Computed values

- Ga2 Mn1 Ni1 Sr1 (space group C2): DFT-PBEsol formation energy -0.20 eV per atom
- (01-120)-oriented As4 Cd1 Ga4 S1 surface (space group R3m), outermost layer CdGa4As4, subsurface S, from the bulk band edges: DFT-HSE06 surface electron affinity 4.08 eV
- Cr1 Nb1 Ta4 (space group P4/mmm): DFT-r2SCAN bulk modulus 194 GPa
- Ir1 Ni1 (space group R-3m): DFT-r2SCAN field gradient Vzz (Ni) 1.76 ×10²¹ V/m², field gradient's asymmetry (Ni) 0.00, quadrupole coupling size (Ni) 6.88 MHz, highest NQR line (Ni) 3.44 MHz
- Au1 Cu1 Ga1 Mn1 (space group F-43m): DFT-r2SCAN states at the Fermi level per eV per atom of its element (Mn 3d) 0.45, states at the Fermi level per eV per atom of its element (Cu 3d) 0.094, states at the Fermi level per eV per atom of its element (Au 5d) 0.087, states at the Fermi level per eV per atom of its element (Ga 4s) 0.073, states at the Fermi level per eV per atom of its element (Ga 4p) 0.35
- Ta2AlC MAX phase (space group P63/mmc): DFT-HSE06 lowest optical phonon at the zone centre (negative if imaginary) 65.75 cm⁻¹
- MoSeTe on MoSi2N4: r²SCAN+rVV10 binding energy 18.98 meV/Å², spacing 3.626 Å, interface dipole 0.128 eV
- Ba1 Ge2 Mg1 Ru2 (space group P4mm): DFT-r2SCAN colour CIELAB (L*) 71, colour CIELAB (a*) -4, colour CIELAB (b*) 3, colour CIELAB (C*) 5